Simulation summary

Within r²SCAN with HSE06 band edges, Al on Mg's site in Mg2VN3 in Cmc21 (in the growth that favours it most) is found to have a defect formation energy at the valence band maximum (q = +1) of -1.61 eV and a defect formation energy at the valence band maximum (q = 0) of 0.87 eV.
Within r²SCAN with HSE06 band edges, fluorine replacing oxygen (F_{O}) in MgAg2GeO4 in I-4 (assuming phase equilibrium with the bulk decomposition products) is found to have a defect formation energy at the valence band maximum (q = +1) of 0.00 eV and a defect formation energy at the valence band maximum (q = 0) of 1.93 eV.
Magnesium replacing praseodymium (Mg_{Pr}) in cuspidine-type Ga2Pr4O9 (Wyckoff position 4e (0.17, 0.62, 0.57), at the chemical potential limit most favorable to the defect) was studied in r²SCAN with HSE06 band edges, where its defect formation energy at the valence band maximum (q = +2) equals 0.19 eV, its defect formation energy at the valence band maximum (q = +1) equals 1.22 eV, its defect formation energy at the valence band maximum (q = 0) equals 2.76 eV and its defect formation energy at the valence band maximum (q = -1) equals 3.97 eV.
Within r²SCAN with HSE06 band edges, aluminum replacing carbon (Al_{C}) in 15R-SiC (under growth conditions most conducive to the defect, on the 3a site at (0, 0, 0.05)) is found to have a defect formation energy at the valence band maximum (q = +2) of 4.96 eV and a defect formation energy at the valence band maximum (q = +1) of 5.88 eV.
Within r²SCAN with HSE06 band edges, oxygen replacing nitrogen (O_{N}) in MgCa2Li4Si2N6 in C2/m (Wyckoff site 8j, x = 0.18, y = 0.14, z = 0.25, optimal growth conditions for forming the defect) (remark: further charges may be stable) is found to have a defect formation energy at the valence band maximum (q = +1) of -1.49 eV and a defect formation energy at the valence band maximum (q = -1) of 7.01 eV.
Within r²SCAN with HSE06 band edges, the zinc vacancy (V_{Zn}) in RbZn4B3O9 in P2/c (at (0.49, 0.15, 0.12), Wyckoff 4g, synthesis conditions most conducive to this defect) (remark: further charges may be stable) is found to have a defect formation energy at the valence band maximum (q = +2) of 4.03 eV, a defect formation energy at the valence band maximum (q = -1) of 4.51 eV and a defect formation energy at the valence band maximum (q = -2) of 6.98 eV.
Within r²SCAN with HSE06 band edges, hydrogen at an interstitial site (H_{i}) in PtSiSb in Pbca (at the allowed chemical potentials that minimize its formation energy) is found to have a defect formation energy at the valence band maximum (q = +1) of 1.46 eV, a defect formation energy at the valence band maximum (q = 0) of 1.83 eV and a defect formation energy at the valence band maximum (q = -1) of 2.69 eV.
Within r²SCAN with HSE06 band edges, nitrogen replacing oxygen (N_{O}) in V2Bi4O11 in P-1 (under growth conditions most conducive to the defect, on the 1a site at (0, 0, 0)) is found to have a defect formation energy at the valence band maximum (q = +3) of 0.48 eV, a defect formation energy at the valence band maximum (q = +2) of 0.72 eV, a defect formation energy at the valence band maximum (q = 0) of 4.06 eV and a defect formation energy at the valence band maximum (q = -1) of 4.72 eV.